Crystal	Space group	System	Functional	Remark	Result
F-43m InAs(110) on I-42d CuInTe2(110)	-	-	r2SCAN+rVV10 with HSE06 band edges	-	valence band offset ΔE<sub>v</sub> (positive if lower in CuInTe<sub>2</sub>) -0.20 eV
Hf<sub>2</sub>(CN<sub>2</sub>)N<sub>2</sub>	P-3m1	N vacancy, crystallographic site 2d, x/a = 1/3, y/b = 2/3, z/c = 0.61	hybrid DFT (HSE06)	further charges may be stable	ε(3+/2+) − E<sub>v</sub> 1.12 eV; E<sub>c</sub> − ε(3+/2+) 2.42 eV; ε(2+/+) − E<sub>v</sub> 1.53 eV; E<sub>c</sub> − ε(2+/+) 2.01 eV; ε(+/−) − E<sub>v</sub> 3.21 eV; E<sub>c</sub> − ε(+/−) 0.34 eV
Ba<sub>5</sub>Sr<sub>2</sub>Nb<sub>3</sub>O<sub>15</sub>	I4	-	hybrid DFT (HSE06)	-	magnitude of the largest O magnetic moment within atomic spheres 0.31 Bohr magnetons
Cu<sub>2</sub>MgGeTe<sub>4</sub>	I-42m	-	r2SCAN + spin-orbit coupling	The undoped crystal's own electrons and holes change the coefficient by 10 μV/K or more up to 10¹⁸ per cm³ at 300 K, up to 10¹⁹ at 600 K and up to 10²⁰ at 900 K, and the second set's often at heavier doping and lower temperature too. Those values hang on the gap, and on giving electrons and holes the same relaxation time. r2SCAN usually makes a gap too narrow. HSE06 gives these bands a gap of 0.71 eV	relaxation-time-normalized electrical conductivity of the undoped crystal parallel to the a axis at 300 K 0.020 ×10¹⁸ per Ω m s; relaxation-time-normalized electrical conductivity of the undoped crystal parallel to the a axis at 600 K 0.51 ×10¹⁸ per Ω m s; relaxation-time-normalized electrical conductivity of the undoped crystal parallel to the a axis at 900 K 1.9 ×10¹⁸ per Ω m s; σ<sub>cc</sub>/τ at zero doping and T = 300 K 0.018 ×10¹⁸ per Ω m s; σ<sub>cc</sub>/τ at zero doping and T = 600 K 0.43 ×10¹⁸ per Ω m s; σ<sub>cc</sub>/τ at zero doping and T = 900 K 1.5 ×10¹⁸ per Ω m s
Mg3Pd4Al	I4/mmm	neutral Pd-on-Mg antisite (14-fold site), 32-atom cell, from the pure elements	DFT (r2SCAN)	-	defect formation energy 0.73 eV
Sr2MnNbO6	I4/m	-	DFT (r2SCAN)	-	shortest Mn–O bond length 1.88 Å; shortest Nb–O bond length 1.97 Å; shortest Sr–O bond length 2.61 Å
NASICON lithium titanium phosphate	-	-	DFT (r2SCAN)	-	electron Fröhlich coupling constant 10.0; Fröhlich coupling constant α for holes 4.07; E<sub>b</sub> (hole polaron) 378 meV; polaron effective mass m<sub>p</sub>* (holes) 6.2 m_e; mean LO phonon frequency ω<sub>LO</sub> 88 meV
In8Bi3	C2/m	-	r2SCAN+rVV10	-	ρλ along the worst axis 12.2 ×10⁻¹⁶ Ω m²
NdZn(100)/Pb<sub>2</sub>ZrTiO<sub>6</sub>(110) [perovskite (100)] interface	-	-	r2SCAN+rVV10	-	shortest nearest-neighbour distance across the interface 2.49 Å
InAl<sub>4</sub>As<sub>2</sub>Sb<sub>3</sub>	Cm	uniaxial [010] strain of -2%	hybrid DFT (HSE06)	-	min. optical phonon freq. at Γ (imag. as negative) 45.19 1/cm
WMo<sub>3</sub>Te<sub>4</sub>S<sub>4</sub>	P-6m2	absolute temperature 300 K	r2SCAN+rVV10	-	frequency at which the normalised accumulated lattice thermal conductivity reaches 50% 82 1/cm; frequency at which the normalised accumulated lattice thermal conductivity reaches 90% 133 1/cm
MoBr2Cl3	P-1	-	r2SCAN+U+rVV10	-	calculated density 3.76 g/cm3; formation energy ΔE<sub>cp</sub> relative to the most competing phases 141 meV atom⁻¹
α-MgCl2	R-3m	-	r2SCAN+rVV10 and r2SCAN	-	electron Fröhlich coupling constant 1.75; E<sub>b</sub> (electron polaron) 81 meV; electron polaron mass 0.53 m_e; Fröhlich coupling constant α for holes 4.61; E<sub>b</sub> (hole polaron) 225 meV; mean LO phonon frequency ω<sub>LO</sub> 45 meV
HgCd<sub>2</sub>S<sub>3</sub>	Cc	-	PBEsol, with HSE06's band energies	-	acoustic phonon contribution to electron resistivity (to the nearest 5%) 0.00 %; electron momentum relaxation time 53 fs; electron mobility along the highest-mobility axis (full matrix elements) 660 cm² V⁻¹ s⁻¹; n-type Seebeck coefficient magnitude predicted by that model for 10¹⁸ carriers/cm³ 210 uV/K; electron density-of-states effective mass (HSE06) 0.14 m_e; electron mobility weighted by the density-of-states effective mass to the power 3/2 32 cm² V⁻¹ s⁻¹
Ba<sub>2</sub>Ni<sub>3</sub>O<sub>8</sub>	C2/m	absolute temperature 600 K	r2SCAN+U	-	phonon frequency below which 50% of the heat is carried for a grain size of 100 nm 81 1/cm; phonon frequency below which 90% of the heat is carried for a grain size of 100 nm 315 1/cm
GaAl<sub>2</sub>Sb<sub>3</sub>	P3m1	-	DFT-PBEsol	-	min. optical phonon freq. at Γ (imag. as negative) 42.20 1/cm; Tr(κ<sub>L</sub>)/3 at 300 K 31.61 W/m-K; lattice thermal conductivity κ<sub>⊥</sub> (normal to c) at 300 K 33.10 W/m-K; κ<sub>L</sub> along the c axis at 300 K 28.62 W/m-K; direction-averaged lattice contribution to the thermal conductivity at 300 K with every element isotopically pure 32.17 W/m-K
TlAs<sub>4</sub>O<sub>6</sub>Br	P6/mmm	-	r2SCAN+rVV10 shifted to the HSE06 gap	-	photon energy hν at the 1 per micron onset of direct absorption 4.71 eV; calculated energy difference ΔE (absorption onset minus band gap) 0.37 eV; photon energy hν at the 10 per micron onset of direct absorption 4.75 eV; 589 nm absorption coefficient due to k-conserving transitions 0.00 per μm; theoretical maximum power conversion efficiency of a 0.5 μm thick solar cell from direct absorption 0.0 %
GdSCl	P2<sub>1</sub>/c	-	r2SCAN+rVV10	-	average QTAIM atomic volume of Gd 16.5 Å3; average QTAIM atomic volume of S 28.9 Å3; average QTAIM atomic volume of Cl 29.6 Å3
V<sub>4</sub>Al<sub>5</sub>	C2/m	-	DFT (r2SCAN)	metallic, and in good metals electrons carry most of the heat	Pugh's ratio B/G 1.38; compressional wave velocity 7.39 km/s; shear wave velocity 4.48 km/s; Debye sound velocity v<sub>D</sub> 4.96 km/s; θ<sub>D</sub> 602 K; minimum phonon thermal conductivity 1.5 W/m-K
Pd2InF8	C2/m	-0.5% uniaxial strain along [010]	PET-MAD-S 1.6 (machine-learned potential)	-	min. optical phonon freq. at Γ (imag. as negative) 67.15 1/cm
YbCu<sub>4</sub>In	F-43m	-	DFT (r2SCAN)	-	V<sub>zz</sub> at the Yb nucleus 0.00 ×10²¹ V/m²; V<sub>zz</sub> at the Cu nucleus -4.84 ×10²¹ V/m²; Cu-site field-gradient asymmetry parameter 0.00; modulus of the copper nuclear quadrupole coupling e²Qq/h 25.7 MHz; highest NQR transition frequency for Cu 12.9 MHz; V<sub>zz</sub> at the In nucleus 0.00 ×10²¹ V/m²
Er2BiTe	R-3m	on the lattice of Y2BiTe	PBEsol+SOC	-	density of electronic states g(E) within roughly 0.2 eV on either side of the Fermi level 3.767 states/eV per atom; highest spin moment of any atom 2.297 Bohr magnetons; magnitude of the largest atomic orbital magnetic moment 3.629 Bohr magnetons
La<sub>2</sub>Se<sub>2</sub>S	Cmc2<sub>1</sub>	-	hybrid DFT (HSE06)	-	calculated direct band gap 1.82 eV; calculated E<sub>g</sub> (with SOC) 1.52 eV
Ta<sub>6</sub>FeRu<sub>5</sub>	Immm	99Ru Mössbauer spectroscopy	DFT (r2SCAN)	-	mean IS (vs. metallic Ru) 0.01 mm/s
SrZn<sub>2</sub>P<sub>4</sub>	I4/mmm	-	DFT-PBEsol	-	min. optical phonon freq. at Γ (imag. as negative) -51.51 1/cm
dolomite-type MgSn(BO<sub>3</sub>)<sub>2</sub>	-	Sb at the Sn position	hybrid DFT (HSE06)	-	ε(+/−) − E<sub>v</sub> 4.04 eV; E<sub>c</sub> − ε(+/−) 1.80 eV
BaMgAu<sub>2</sub>In	I-4m2	-	DFT (r2SCAN)	metallic, and in good metals electrons carry most of the heat	Pugh's ratio B/G 3.48; compressional wave velocity 3.00 km/s; shear wave velocity 1.37 km/s; Debye sound velocity v<sub>D</sub> 1.54 km/s; θ<sub>D</sub> 156 K; minimum phonon thermal conductivity 0.37 W/m-K
Sr<sub>2</sub>ZrO<sub>4</sub>	Pbam	Nb at the Zr position	r2SCAN with HSE06 band edges	-	ε(0/−) − E<sub>v</sub> 4.91 eV; E<sub>c</sub> − ε(0/−) 0.20 eV
BaV<sub>2</sub>PdO<sub>8</sub>	P-3	-2% (11-20) biaxial strain	optB86b-vdW+U	-	calculated band gap 1.81 eV
WMoSe4	Cmm2	holes	r2SCAN + spin-orbit coupling	The undoped crystal's own electrons and holes change the coefficient by 10 μV/K or more up to 10¹⁸ per cm³ at 900 K, and the second set's often at heavier doping and lower temperature too. Those values hang on the gap, and on giving electrons and holes the same relaxation time. r2SCAN usually makes a gap too narrow. HSE06 gives these bands a gap of 1.43 eV	thermopower at 600 K for a doping level of 1e+18 cm⁻³ 601 uV/K; thermopower at 600 K for a doping level of 1e+19 cm⁻³ 404 uV/K; thermopower at 600 K for a doping level of 1e+20 cm⁻³ 221 uV/K; thermopower at 600 K for a doping level of 1e+21 cm⁻³ 86 uV/K
Sc3RhGa5	P-62m	-	DFT (r2SCAN)	-	reflectivity for light of wavelength 450 nm 51 %; reflectivity for light of wavelength 550 nm 54 %; reflectivity for light of wavelength 633 nm 51 %; reflectivity for light of wavelength 650 nm 50 %
(311) Ta<sub>5</sub>Nb<sub>2</sub>W<sub>5</sub> surface	C2/m	-	DFT (r2SCAN)	-	workfunction 4.74 eV